Simulation summary

Pt6FeW (space group C2/m, monoclinic) was studied in r2SCAN, where its calculated electronic band gap equals 0.0 eV.

Ga4HgAs4S (space group R3m, rhombohedral) was studied in G0W0 with spin-orbit coupling, where its calculated electronic band gap equals 1.1 eV.

IrMn3Ti4 (space group Pmmm, orthorhombic) was studied in r2SCAN, where its calculated electronic band gap equals 0.0 eV.

CuMo8 (space group I4/mmm) (+1.5% uniaxial strain along [110], other dimensions held) was studied in HSE06, where its calculated electronic band gap equals 0.0 eV.

PtN2O2 (space group R-3m, rhombohedral) (at 1 gigapascals) was studied in HSE06+D3, where its calculated electronic band gap equals 3.4 eV.

Al2CoIr (space group Fm-3m, cubic) (fixed IrRhAl2 cell) was studied in PBEsol, where its calculated electronic band gap equals 0.0 eV.

NpPa3K4N8 (space group R-3m, rhombohedral) was studied in HSE06, where its calculated electronic band gap equals 2.3 eV.

RnF2 (space group P6_3/mmc, hexagonal) was studied in HSE06+D3, where its calculated electronic band gap equals 4.2 eV.

Within HSE06, ReZnO3 (space group R32, rhombohedral) is found to have a calculated electronic band gap of 2.6 eV.

Within HSE06, Ce2SrBaO6 (space group Pmc2_1, orthorhombic) is found to have a calculated electronic band gap of 4.2 eV.

Within HSE06, NpEu3O7 (space group P-1, triclinic) is found to have a calculated electronic band gap of 0.0 eV.

Al2Ga2PSbAs2 (space group Pm, monoclinic) was studied in r2SCAN, where its calculated electronic band gap equals 0.7 eV.

Within HSE06, AlGaPBi (space group Cc, monoclinic) is found to have a calculated electronic band gap of 1.2 eV.

Within PBEsol, GaAlSb2O8 (space group Cm, monoclinic) is found to have a calculated electronic band gap of 1.7 eV.

Within HSE06, PbSr2Ba2GeS8 (space group Pm, monoclinic) is found to have a calculated electronic band gap of 2.5 eV.

A (101) slab of NiPd5 (space group P4/mmm, tetragonal) (7.9 Å thick film) was studied in HISS, where its calculated electronic band gap equals 0.0 eV.

Within HSE06, Cu4Ag3Rh (space group P2/m, monoclinic) ((001) plane strained biaxially by +0.8%) is found to have a calculated electronic band gap of 0.0 eV.

Within r²SCAN+D3(BJ), HgTe (space group P4_2/mnm, tetragonal) is found to have a calculated electronic band gap of 0.0 eV. As measured, HgTe (F-43m) has a band gap of 0.0 eV (300 K).

Zn6SSe2Te3 (space group Pmm2, orthorhombic) was studied in M06-SX, where its calculated electronic band gap equals 1.9 eV.

TaZr2ScC4 (space group P2/m, monoclinic) was studied in HSE06, where its calculated electronic band gap equals 0.0 eV.

BiInRh2Nb2 (space group I-42d, tetragonal) was studied in HSE06, where its calculated electronic band gap equals 1.0 eV.

Within HSE06, NiPt3Ti4Ge4 (space group R3m, rhombohedral) is found to have a calculated electronic band gap of 1.2 eV.

LiNbO3-type MgSiO3 was studied in HSE06, where its calculated electronic band gap equals 7.6 eV. Experimentally, MgSiO3 (enstatite, Pbca) has a band gap of 8.8 eV (300 K, normal-incidence specular reflectance).

NiAsO2 (space group P1) was studied in HSE06, where its calculated electronic band gap equals 1.9 eV.